First-principles data

| Formula | Space group | Functional | Remark | Bulk over shear modulus | Longitudinal sound speed [km/s] | Transverse sound speed [km/s] | Mean sound speed [km/s] | Debye temperature [K] | Minimum lattice thermal conductivity [W/(m K)] |
|---|---|---|---|---|---|---|---|---|---|
| La4Pd3Si | Pmm2 | r²SCAN | metallic, and in good metals electrons carry most of the heat | 3.87 | 3.53 | 1.55 | 1.75 | 176 | 0.42 |
| MgSc₂V₂O₈ | C2 | r2SCAN+U | - | 2.14 | 7.36 | 3.95 | 4.41 | 564 | 1.6 |
| Mg₈IrCu₂ | C2/m | r²SCAN | metallic, and in good metals electrons carry most of the heat | 1.98 | 4.71 | 2.59 | 2.88 | 327 | 0.80 |
| mullite-type PrMn₂O₅ | - | r2SCAN+U | - | 2.07 | 6.87 | 3.73 | 4.16 | 544 | 1.5 |
| Ba₂CuZn₂ | C2/m | r²SCAN | metallic, and in good metals electrons carry most of the heat | 3.23 | 2.65 | 1.24 | 1.39 | 133 | 0.29 |
| LaIrAl3 | I4mm | r²SCAN | metallic, and in good metals electrons carry most of the heat | 2.47 | 4.68 | 2.40 | 2.69 | 294 | 0.71 |
| SrPtO₃ | Cmcm | r²SCAN | - | 2.11 | 5.48 | 2.96 | 3.30 | 424 | 1.2 |
| Nb5Mn3 | P4/mmm | r²SCAN | metallic, and in good metals electrons carry most of the heat | 2.60 | 6.16 | 3.10 | 3.48 | 418 | 1.1 |
| Y₂MgAu₃Al₄ | P-4m2 | r²SCAN | metallic, and in good metals electrons carry most of the heat | 2.56 | 4.45 | 2.25 | 2.53 | 278 | 0.68 |
| In₄Te₃Se | P2/c | r2SCAN+rVV10 | metallic, and in good metals electrons carry most of the heat | 3.20 | 3.31 | 1.55 | 1.75 | 171 | 0.38 |
| Rb₂TcH₉ | P-62m | r²SCAN | - | 2.36 | 3.07 | 1.60 | 1.79 | 223 | 0.61 |
| Ca3Ni6GaB2 | R-3m | r²SCAN | metallic, and in good metals electrons carry most of the heat | 2.06 | 5.60 | 3.04 | 3.39 | 423 | 1.1 |